Formula  Symmetry  Method  Remark  Result
Fe₂Se₃S  Pm  DFT (r2SCAN)  signs depend on the cell's orientation  second-order nonlinear coefficient d11 -43.3 pm/V; second-order nonlinear coefficient d13 -16.3 pm/V; second-order nonlinear coefficient d31 13.4 pm/V; second-order nonlinear coefficient d12 -9.81 pm/V; second-order nonlinear coefficient d32 9.47 pm/V; second-order nonlinear coefficient d33 -8.24 pm/V
LiInS2  Pna21  DFT (r2SCAN)  signs depend on the cell's orientation  second-order nonlinear coefficient d33 10.8 pm/V; second-order nonlinear coefficient d31 -4.91 pm/V; second-order nonlinear coefficient d32 -4.43 pm/V
Ag₂WSe₄  I4̄2m  DFT (r2SCAN)  signs depend on the cell's orientation  second-order nonlinear coefficient d14 43.5 pm/V
Sr₂Al₂GeO₇  P2₁  DFT (r2SCAN)  signs depend on the cell's orientation  second-order nonlinear coefficient d22 0.35 pm/V; second-order nonlinear coefficient d14 0.24 pm/V; second-order nonlinear coefficient d23 -0.23 pm/V; second-order nonlinear coefficient d16 0.13 pm/V
K2NiF4-type SrLaCoO₄  I4mm  DFT (r2SCAN)  signs depend on the cell's orientation  second-order nonlinear coefficient d33 -26.2 pm/V; second-order nonlinear coefficient d31 -16.4 pm/V
CdZn₄Se₅  R3m  DFT (r2SCAN)  signs depend on the cell's orientation  second-order nonlinear coefficient d33 33.7 pm/V; second-order nonlinear coefficient d22 -20.1 pm/V; second-order nonlinear coefficient d31 -13.5 pm/V